Calculations on Ni6AlSn in P4/mmm (compare: elements) with RPBE yield a volume calculated with the RPBE functional of 12.53 Å³/atom, an energy of formation E<sub>f</sub> at the RPBE level of -0.275 eV/atom and a largest magnetic moment on any atom in GGA-RPBE of 0.33 μB.